Calculated properties

r2SCAN+rVV10 with HSE06 band edges run on I4/mmm Sr2ZnN2(001) on Fd-3m Ge(100), fit 4 finished: VBO (Sr2ZnN2 − Ge) = -0.593 eV, CBO (Sr2ZnN2 − Ge) = 0.357 eV
PET-OMat (a learned potential that was trained on PBE), at its own relaxed structure and not DFT's run on rocksalt yttrium nitride (space group Fm-3m) finished: ΔE_f = -1.73 eV atom⁻¹; vs measured: formation enthalpy = -299.2 kJ/mol (cubic, 298 K)
r2SCAN+rVV10 run on PtAuCl4 (space group P-1) finished: energy offset ΔE to the next same-spin valence band = 0.05 eV
HSE run on TlTiSnCl6 (space group C2/c) finished: computed minimum direct band gap = 2.59 eV, computed electronic band gap E_g with SOC included = 2.51 eV